DFT results

crystal; symmetry; case; method; result
RuZn3; I4/mmm; (100) surface, 7.4 Å film; HSE06 hybrid DFT; calculated VBM–CBM gap 0.00 eV
CoTa4Te4; Pbam, #55; -; r2SCAN+rVV10; bandgap calculated with spin–orbit coupling (SOC) 0.00 eV
Ti3Zn2N; P4132, #213; -; r2SCAN meta-GGA; "unscreened plasma frequency 2.17 eV; √⟨v_F²⟩ 1.70 ×10⁵ m/s; ρλ 22.5 ×10⁻¹⁶ Ω m²; spin polarisation of the current 51 %"
Ag2HgGeTeS3; Cm; -; HSE06 + spin-orbit coupling; "σ/τ (undoped, 600 K) 0.0024 ×10¹⁸ per Ω m s; σ/τ (undoped, 900 K) 0.057 ×10¹⁸ per Ω m s"
InP1−xSbx (x = 0.375)/InAs heterojunction on a (110) InAs substrate; -; -; HSE06 + spin-orbit coupling; "conduction band offset (InAs relative to InP0.625Sb0.375) -0.444 eV; valence band offset (InP0.625Sb0.375 relative to InAs) 0.197 eV; calculated band gap E_g of InP0.625Sb0.375 0.546 eV; calculated band gap E_g of InAs 0.300 eV"
Y3PSe2; Immm, #71; -; r2SCAN meta-GGA; magnetic moment per atom 0.00 μB/atom
BaTeF6; Fdd2; Te 3d5/2 core level; HSE06 hybrid DFT; E_B measured from E_VBM 571.51 eV
InP1−xNx (x = 0.067); P63mc, #186; random alloy; r2SCAN+rVV10; E_f -0.31 eV per atom
TaCo; Immm, #71; -; HISS; "N(E) within ~0.2 eV of E_F 0.472 states/eV per atom; ΔE relative to Pnma 83.65 meV atom⁻¹"
TiGe2O6; C2/c; at 300 K; r2SCAN meta-GGA; "size of cubic forces relative to harmonic forces in per cent for classical thermal motion 15; four-phonon scattering as a percentage of all scattering of heat-carrying phonons 29; percentage of lattice thermal conductivity from wave-like tunnelling 14"
Sr2Ag3Ga5; P-4m2; -; r2SCAN meta-GGA; "λ_dip (reflectance) 480 nm; R_min at the reflectivity dip 56 %"
Sr2RhNbO6; Fm-3m, #225; -; r2SCAN meta-GGA; "ratio of bulk to shear moduli (K/G) 2.00; longitudinal wave speed c_L 7.09 km s⁻¹; transverse wave speed c_T 3.88 km s⁻¹; average elastic wave velocity v_m 4.33 km s⁻¹; Debye temp. 555 K; κ_L,min 1.5 W/m·K"